Calculated properties

Crystal & Space group & Method & Remark & Result \\
\hline
Ca3Te2S & P-3m1 & HSE06 + SOC & - & S_undoped(900 K) -280 μV K⁻¹ \\
ordered Sn0.2Ge0.8Te0.8Se0.2 & R3m & r2SCAN + SOC & The undoped crystal's own electrons and holes change the coefficient by 10 μV/K or more up to 10¹⁸ per cm³ at 600 K and up to 10¹⁹ at 900 K, and the second set's often at heavier doping and lower temperature too. Those values hang on the gap, and on giving electrons and holes the same relaxation time. r2SCAN usually makes a gap too narrow. HSE06 gives these bands a gap of 0.61 eV & S_undoped(300 K) -57 μV K⁻¹ \\